Computed values

Compound, Space group, Functional, Cohesive energy per volume by AFQMC [eV/Å³]
MgTi(BO3)2, R-3, derived from r²SCAN and from AFQMC on cohesion (with the RPA's size correction), 0.703